Compound, Space group, Case, Method, Remark, me* [m_e]
Zn2(O2)F4, "C2/m, #12", -, r2SCAN+rVV10, -, 18.00
RbScS2, "P63/mmc, #194", -, r2SCAN+D3(BJ)+SOC, -, 0.68
AgAuGa2S4, "I-4, #82", 1 + 1 superlattice, r²SCAN, -, 0.13
TiSiO4 (titanium orthosilicate), "Cmmm, #65", -, vdW-DF3-opt1, -, 0.84
Na2LiHgF6, "P1, #1", -, r²SCAN, -, 18.00
SrLaO2Br, Cmcm, -, r²SCAN, -, 0.53
Al7As4Sb3, "R3, #146", +2.4% uniaxial strain along [0001], GGA-PBEsol, -, 0.32
Ba2SrO3, "Immm, #71", -, BEEF-vdW, -, 0.54
Hg2Cd4TeSSe4, "Cm, #8", -, HSE, -, 0.07
Al4B3N6P, "R3m, #160", -, N12, doubtful: the gap is so narrow that the bands may be inverted, 0.53
Be2HgZn2Se5, "R3m, #160", -1.5% uniaxial strain along [11-20], r²SCAN, -, 0.16
KNaMg2Si4O10F2, C2/m, -, r²SCAN, -, 0.51